First-principles data

Al2B2Mn5 (space group Cmce); DFT-r2SCAN; shear modulus 91.6 GPa; elastic modulus 220 GPa; Poisson's ratio (μ) 0.20; calculated density 5.67 g/cm³; bulk modulus (K) 122 GPa; universal anisotropy index A^U 0.31
F7MoNO (space group P-1); r2SCAN+rVV10; shear modulus 11 GPa; elastic modulus 28 GPa
Cu2Ge2Y (space group I4/mmm); DFT-r2SCAN; shear modulus 61 GPa; elastic modulus 155 GPa
Ca3AsN (space group Pm-3m); r2SCAN+rVV10; shear modulus 58 GPa; elastic modulus 136 GPa